First-principles data

Crystal, Symmetry, System, Functional, Remark, Result
Be2TeSe, I-42d, "bands: hse06, direction: fastest, kelvin: 300, field: 100, length: 50", ensemble Monte Carlo (on r2SCAN's valleys corrected by HSE06), -, peak electron drift velocity 1.50 10⁷ cm/s; electric field to reach 90% of the maximum electron drift velocity 99 kV/cm; percentage fall in electron velocity from its maximum on doubling the field 10 %; drift velocity of electrons in an electric field of 100 kV/cm 1.36 10⁷ cm/s; average electron energy at 100 kV/cm 0.099 eV; electron ⟨v⟩ over the first 50 nm travelled at F = 100 kV/cm 1.31 10⁷ cm/s
Ag2MgSnS4, I-42m, "bands: hse06, direction: fastest, kelvin: 300, field: 100, length: 50", ensemble Monte Carlo (on r2SCAN's valleys corrected by HSE06), -, peak electron drift velocity 1.63 10⁷ cm/s; electric field to reach 90% of the maximum electron drift velocity 46 kV/cm; threshold field Eth for peak electron velocity 68 kV/cm; percentage fall in electron velocity from its maximum on doubling the field 23 %; drift velocity of electrons in an electric field of 100 kV/cm 1.47 10⁷ cm/s; average electron energy at 100 kV/cm 0.409 eV
anti-K2NiF4-type Ca4Bi2O, -, "bands: hse06, direction: fastest, kelvin: 300, field: 300, length: 50, screening: 0.145", "ensemble Monte Carlo (on r2SCAN's valleys corrected by HSE06, with an input set by hand)", "with an input chosen by hand, with imaginary phonons left out", peak electron drift velocity 1.27 10⁷ cm/s; electric field to reach 90% of the maximum electron drift velocity 95 kV/cm; threshold field Eth for peak electron velocity 120 kV/cm; percentage fall in electron velocity from its maximum on doubling the field 36 %; drift velocity of electrons in an electric field of 300 kV/cm 0.74 10⁷ cm/s; average electron energy at 300 kV/cm 0.618 eV
cubic ZnIn2S4, Fd-3m, "bands: hse06, direction: fastest, kelvin: 300, field: 100, length: 50", ensemble Monte Carlo (on r2SCAN's valleys corrected by HSE06), -, peak electron drift velocity 1.25 10⁷ cm/s; electric field to reach 90% of the maximum electron drift velocity 30 kV/cm; percentage fall in electron velocity from its maximum on doubling the field 16 %; drift velocity of electrons in an electric field of 100 kV/cm 1.05 10⁷ cm/s; average electron energy at 100 kV/cm 0.278 eV; electron ⟨v⟩ over the first 50 nm travelled at F = 100 kV/cm 1.92 10⁷ cm/s